At the r²SCAN level, Sm3Sb5O12 [I-43m] (remark: 4f levels left out) shows an energy above hull (E_hull) of 0.0 meV/atom, a ρ of 6.35 g/cm³ and a ΔEf with SOC of -2.370 eV per atom.